Simulation summary

FeVS₄ (I4̄, tetragonal) by r2SCAN → calculated bandgap 0.54 eV
NaBaRhH₆ (F4̄3m, cubic) by r2SCAN → n-type DOS effective mass 1.4 m0, CB effective density of states at 300 K 4.1e+19 cm⁻³, energy separation to the next conduction band 2.40 eV, energy spacing of the two uppermost valence bands 0.00 eV
CrFeRu₂ (P4/mmm, tetragonal) by r2SCAN → average partial charge on chromium by Bader partitioning 0.80 e, average partial charge on iron by Bader partitioning 0.27 e, average partial charge on ruthenium by Bader partitioning -0.54 e
AgP3Se6 (C2) by r²SCAN and r²SCAN+rVV10 (remark: signs depend on the cell's orientation) → linear electrooptic coefficient r22 (ionic term) -18.1 pm/V, linear electrooptic coefficient r41 (ionic term) -17.8 pm/V, linear electrooptic coefficient r61 (ionic term) -9.49 pm/V, linear electrooptic coefficient r52 (ionic term) -1.48 pm/V, linear electrooptic coefficient r43 (ionic term) 0.89 pm/V, linear electrooptic coefficient r32 (ionic term) -0.22 pm/V
interface of Ge with Ge₀.₄₃₇₅Si₀.₅₆₂₅, pseudomorphic on Ge(001) by HSE06 + spin-orbit coupling → conduction band offset ΔE_c (positive if lower in the first layer) -0.395 eV, valence band offset ΔE_v (positive if lower in the second layer) 0.319 eV, calculated E_g(first layer) 0.716 eV, calculated E_g(second layer) 0.640 eV
B3AsSe2 (R3m), scheme: MBD, parts: layers by HSE06+TS (on r²SCAN+rVV10's structures, with its gain from restacking) → E_exf (HSE06+TS) 25.5 meV Å⁻²
ZrAl (Pbcm) by r2SCAN → Fermi-level density of states 0.54 per eV per atom
Na2PtBr5 (Cmcm) by r²SCAN+rVV10 → T_vis of a 10 nm film 87 %, hyperbolic window width 2.00 eV, avg. Im ε_inter for λ from 800 to 2500 nm 0.16
Bi₄Se₃S₃ (Pmc2₁, orthorhombic), point defect Sn_{Bi}, Wyckoff position 2a (0, 0.09, 0) by r²SCAN+rVV10 with HSE06 band edges (remark: further charges may be stable) → charge-state transition level (+/−) referenced to the VBM 0.68 eV, charge-state transition level (+/−) under the CBM 1.00 eV
GeS₂F₁₂ (Pnnm, orthorhombic) by r²SCAN+rVV10 → formation energy relative to the convex hull 0.0 meV per atom, atomization energy per atom 3.49 eV/atom, ρ 2.91 g cm⁻³
B2 TiFe by r2SCAN → colour parameter L* 81, CIELAB a* 1, color parameter b* -1, CIELAB chroma C* 1
CoFeSe₃ (Pmn2₁, orthorhombic) by r²SCAN+rVV10 → maximum local magnetic moment 3.08 μB, μ_0M 0.00 T, abs(P(E_F)) 0.00 %, energetic preference for ferromagnetism over the lowest-lying alternative ordering -40 meV per magnetic atom
Mg₃Zn₃Mn₂Mo₇ON₁₄ (P3m1, trigonal) by HSE06 → calculated direct gap E_g^dir 1.79 eV
wadeite-type Rb₂ZrSi₃O₉ by r2SCAN → heat of formation -3.07 eV/atom
SiBO2N (Ima2) by GW (G0W0 from r²SCAN) → calculated bandgap 7.41 eV
zinc-blende ZnSe (F-43m), at 300 K by r2SCAN → Λ_median of heat-carrying phonons 120 nm, median v_g of heat-carrying phonons 2.2 km s⁻¹, median lifetime of the phonons responsible for heat conduction 42 ps
TiWO5 (P4/n) by r²SCAN+U → bulk elastic modulus 34 GPa
Zn₄B₆O₁₂Te (I4̄3m, cubic) by r2SCAN → static dielectric constant ε_0 8.1
BaMg₅Al₂ (Immm, orthorhombic), (121) slab by r2SCAN → surface formation energy 0.74 J m⁻²
HfTi₂NiPd₃As₄ (Pm, monoclinic) by r2SCAN → maximum ρλ over the transport axes 141 ×10⁻¹⁶ Ω m²
C₄H₅FO₂ (P2₁/c, monoclinic) by HSE06 → calculated direct gap E_g^dir 4.67 eV, calculated electronic band gap E_g with SOC included 4.67 eV
Sc₈PTe₃S₃ (R3̄m, rhombohedral) by r2SCAN → heat of formation -1.58 eV/atom
Sr₂RhPt₃Si₄ (P4̄m2, tetragonal) by r2SCAN → calculated bandgap 0.00 eV
Ag₂Al₂STeSe₂ (C2, monoclinic) by r2SCAN → calculated bandgap 1.83 eV